Simulation summary

| crystal | space group | functional | result |
|---|---|---|---|
| Pt₅Pd₅Ta₂ | C2/m, No. 12 | r2SCAN | convex hull distance ΔE_hull 0.0 meV/atom; atomization energy per atom 5.94 eV per atom; electronic DOS g(E_F) 0.45 per eV per atom; bare linear specific-heat coefficient γ_b 12.8 mJ/(mol K²); theoretical density 16.88 g/cm³; spin-orbit-corrected formation energy per atom -0.525 eV per atom |
| Ga₂Pd₂ScBa | P3̄m1, No. 164 | r2SCAN | convex hull distance ΔE_hull 5 meV/atom; atomization energy per atom 4.12 eV per atom; electronic DOS g(E_F) 0.70 per eV per atom; bare linear specific-heat coefficient γ_b 9.90 mJ/(mol K²); theoretical density 6.67 g/cm³ |
| MgCd3As8 | C222 | r2SCAN | mean linear thermal expansivity at room temperature 8.471 10⁻⁶/K; Grüneisen parameter at room temperature 0.711; constant-pressure heat capacity at room temperature 285.2 J/(mol K); third-law entropy at 298.15 K 448.8 J/(mol K) |
| Al₆Mo | Cmcm, No. 63 | r2SCAN | convex hull distance ΔE_hull 120 meV/atom; atomization energy per atom 3.99 eV per atom; electronic DOS g(E_F) 0.37 per eV per atom; bare linear specific-heat coefficient γ_b 6.02 mJ/(mol K²); theoretical density 3.68 g/cm³ |
| GaAg₃Ba | Imma, No. 74 | r2SCAN | convex hull distance ΔE_hull 54 meV/atom; atomization energy per atom 2.92 eV per atom; electronic DOS g(E_F) 0.37 per eV per atom; bare linear specific-heat coefficient γ_b 4.30 mJ/(mol K²); theoretical density 7.04 g/cm³ |
| La2RhGe2 | C2/m | r2SCAN | convex hull distance ΔE_hull 16 meV/atom; atomization energy per atom 5.18 eV per atom; electronic DOS g(E_F) 0.65 per eV per atom; bare linear specific-heat coefficient γ_b 7.70 mJ/(mol K²); theoretical density 7.19 g/cm³ |
| AgSc6S4 | Cmcm | r2SCAN | convex hull distance ΔE_hull 0.0 meV/atom; atomization energy per atom 5.14 eV per atom; electronic DOS g(E_F) 0.54 per eV per atom; bare linear specific-heat coefficient γ_b 14.1 mJ/(mol K²); theoretical density 4.01 g/cm³ |
| GaNdBaO₄ | P2₁2₁2₁, No. 19 | r2SCAN | heat capacity at 50 K and constant volume 32.2 J/(mol K); heat capacity at 100 K and constant volume 75.6 J/(mol K); heat capacity at 200 K and constant volume 122.5 J/(mol K); heat capacity at 298 K and constant volume 144.2 J/(mol K); heat capacity at 600 K and constant volume 165.2 J/(mol K); heat capacity at 1000 K and constant volume 170.8 J/(mol K) |